formula; symmetry; method; remark; result
RbTl2NpF8; I-4m2; r2SCAN meta-GGA; -; net moment 2.00 μB/formula unit
Au2HfAl; Fm-3m; r2SCAN meta-GGA; -; magnetic moment 0.00 μB/formula unit
rhombohedral MnCoS2; No. 166; DFT-LDA; other calculations of this phase find no net moment; net magnetic moment 4.50 μB/formula unit
MnFePtNi; Pmmm; SCAN; not the ground state; total spin moment 7.58 μB per formula unit
BaMnWO6; P312; r2SCAN meta-GGA; -; net moment per formula unit 3.00 μB
tetragonal Sr2NiH2O2; No. 139; r2SCAN meta-GGA; -; total magnetic moment 0.00 μB/formula unit
monoclinic CaCu5V2O12; No. 5; r2SCAN meta-GGA; the magnetic order is undecided; net moment 0.50 μB/formula unit
MnRhP; P4/nmm; r²SCAN+rVV10; -; magnetic moment per formula unit 0.00 μB
orthorhombic Nb3N4; No. 60; r2SCAN meta-GGA; -; magnetic moment 0.00 μB/formula unit
Pt2Au2Be; P63/mmc; r2SCAN meta-GGA; -; magnetic moment 0.00 μB/formula unit
Ba2YCu4O8 (Y124); -; r2SCAN meta-GGA; -; net moment 0.00 μB/formula unit
Ba3OSe2; C2/c; r²SCAN+rVV10; -; total magnetic moment 0.00 μB/formula unit
monoclinic ZnMoO4; No. 13; r²SCAN+rVV10; -; magnetic moment 0.00 μB per formula unit
tetragonal Sr2PtBON; No. 129; r²SCAN+rVV10; -; net moment m per formula unit 0.00 μB
NaLaS2; I41/amd; r2SCAN meta-GGA; -; total spin moment per formula unit 0.00 μB
MgWB; Cmcm; r2SCAN meta-GGA; -; total magnetic moment 0.00 μB/formula unit
monoclinic Au5SbS4; No. 9; r²SCAN+rVV10; -; magnetic moment 0.00 μB per formula unit
B2 TiZn; Pm-3m; r2SCAN meta-GGA; -; total spin moment per formula unit 0.00 μB
monoclinic LiOsO2F2; No. 14; r2SCAN meta-GGA; -; magnetic moment per formula unit 0.00 μB
rhombohedral BaNiS2O8; No. 148; BLYP; another spin order may be lower; total magnetic moment 2.00 μB/formula unit
Hf5Mn2Bi; I4/mcm; DFT (PBE); another spin order may be lower; magnetic moment 1.08 μB/formula unit
monoclinic KVAl10O17; No. 8; r2SCAN meta-GGA; another spin order may be lower; net moment m per formula unit 2.00 μB
cubic LiMgIrAl; No. 216; r2SCAN meta-GGA; -; total magnetic moment per formula unit 0.00 μB
tetragonal La3ScMn2O8; No. 99; PBE+U; another spin order may be lower; net moment m per formula unit 9.46 μB